Computed values

r²SCAN+rVV10 gives K3Sc2CrSe6 (C2/m) a Curie temperature of 8.0 K, a mean field temperature of 16 K, a Curie Weiss temperature of 16 K and a magnon bandwidth of 4.3 meV.
r2SCAN meta-GGA gives Ca2SnMoO6 (P2_1/c, monoclinic) a Curie temperature of 18 K, a mean field temperature of 26 K, a Curie Weiss temperature of 26 K, a magnon bandwidth of 14 meV, a spin wave stiffness of 23 meV Å² and an exchange stiffness of 0.15 pJ/m.
r²SCAN+U gives VSiF6 (R-3) a Curie temperature of 1.0 K, a mean field temperature of 1.4 K, a Curie Weiss temperature of 1.4 K, a magnon bandwidth of 0.50 meV, a spin wave stiffness of 0.85 meV Å² and an exchange stiffness of 0.01 pJ/m.
r²SCAN+U predicts that Rb2VO(P2O7) (P2_12_12_1, orthorhombic) has a Curie temperature of 0.30 K, a mean field temperature of 0.95 K, a Curie Weiss temperature of 0.95 K, a magnon bandwidth of 0.96 meV, a spin wave stiffness of 0.67 meV Å² and an exchange stiffness of 0.00 pJ/m.